r2SCAN run on Ag₃Ba₂Sn₆ (P6̄2m, no. 189) finished: real part ε1 of the complex permittivity for 633 nm light = -5.8, imaginary part of the dielectric function at 633 nm = 25
r2SCAN+rVV10 run on cobalt(0001) coating on tetragonal zirconia-structured hafnium oxide (001) (remark: this method failed a lab check: a work of adhesion's change between two substrates) finished: ideal work of separation = 1.32 J m⁻², work of adhesion Wad (at most 2γ_metal) = 1.32 J m⁻², Young–Dupré contact angle = 119 °